Task: estimate the HSE06 result for Ta_W-N_Se in 2H-WSe₂.
Answer: (0/−) level relative to the valence band maximum 0.35 eV, (0/−) level's depth below the conduction band minimum 1.09 eV, (−/2−) level relative to the valence band maximum 0.85 eV and (−/2−) level's depth below the conduction band minimum 0.60 eV

Q: What does HSE06 give for the Hᵢ defect in As1 Ca1 [No. 189]?
A: The (0/−) level relative to the valence band maximum is 0.05 eV and the (0/−) level's depth below the conduction band minimum is 0.34 eV.

Task: estimate the HSE06 result for C_O-C_O in α-quartz SiO₂ (remark: C_O–C_O(-2) has rearranged away from the named sites).
Answer: (−/2−) level relative to the valence band maximum 7.25 eV and (−/2−) level's depth below the conduction band minimum 0.54 eV

Task: estimate the r2SCAN with HSE06 band edges result for the C_As defect in As4 Be1 Ge2 Zn1 [No. 82].
Answer: (0/−) level relative to the valence band maximum 0.03 eV and (0/−) level's depth below the conduction band minimum 1.28 eV

Task: estimate the r²SCAN result for F on O's site next to Hf on Ge's site in alpha-quartz GeO2 [P3121] (remark: F_O–Hf_Ge(-1) has rearranged away from the named sites).
Answer: (+/−) level relative to the valence band maximum 3.32 eV

Task: estimate the r2SCAN+rVV10 with HSE06 band edges result for the V_As defect in As1 In1 S4 [No. 82] (remark: further charges may be stable).
Answer: (+/−) level relative to the valence band maximum 1.55 eV and (+/−) level's depth below the conduction band minimum 1.39 eV

Q: What does DD-RSH-CAM give for the Br_S defect in As1 Ge1 S1 [No. 52] (remark: further charges may be stable)?
A: The (+/−) level relative to the valence band maximum is 1.92 eV and the (+/−) level's depth below the conduction band minimum is 0.90 eV.

Q: What does r2SCAN with HSE06 band edges give for the Asᵢ defect in As3 Ga4 P1 [No. 215]?
A: The (0/−) level relative to the valence band maximum is 1.00 eV and the (0/−) level's depth below the conduction band minimum is 0.67 eV.